Computed values

| compound | space group | method | result |
|---|---|---|---|
| copper (Cu) | - | PET-MAD-S 1.6 (machine-learned potential) | cell volume (4 atoms) 45.85 Å³; volume per atom 11.46 Å³ |
| La6Bi3TeSe2 | No. 12 | r2SCAN+rVV10 | cell volume V (Z = 2) 794.2 Å³ |
| perovskite YGaO3 | - | HSE06 | unit cell volume 218.8 Å³; number of formula units Z 4 |
| CaTe2 | No. 205 | r2SCAN | volume of the unit cell (12 atoms) 434.5 Å³; volume per atom 36.21 Å³ |
| KNaCuS2 | No. 36 | r2SCAN | cell volume (20 atoms) 440.1 Å³ |
| VRh5Zn4 | No. 123 | r2SCAN | unit cell volume (10 atoms) 133.4 Å³; volume per atom 13.34 Å³ |
| ClF3 | Cmc21 | PET-MAD-S 1.6+D3(BJ) (machine-learned potential) | unit cell volume (16 atoms) 232.6 Å³ |
| LiMgBN2 | No. 119 | vdW-DF3-opt2 | volume of the conventional unit cell 126.5 Å³; number of atoms in the cell 10 |
| W6S3O | No. 38 | rVV10 | volume of the conventional unit cell 334.1 Å³; number of formula units Z 2 |
| lithium nitride (Li3N) | No. 160 | r2SCAN | volume of the conventional unit cell (hexagonal axes) 307.4 Å³; number of atoms in the cell 36 |
| BiSbTe3 | No. 160 | r2SCAN+rVV10 | conventional cell volume (hexagonal axes, Z = 3) 511.5 Å³ |
| AuTlS2 | No. 127 | HSE06 | cell volume V (8 atoms) 206.7 Å³ |
| InBN2 | No. 115 | SCAN | volume of the unit cell (4 atoms) 39.89 Å³ |
| Hf3SnO8 | No. 25 | PBE | volume of the conventional unit cell 137.4 Å³; number of atoms in the cell 12 |
| Ti9Zn3CN2 | No. 164 | r2SCAN | volume of the conventional unit cell 207.8 Å³; number of formula units Z 1; volume per atom 13.85 Å³ |
| Mg2CdZnSe2S2 | No. 38 | MACE-MPA-0 (machine-learned potential) | cell volume V (16 atoms) 401.3 Å³ |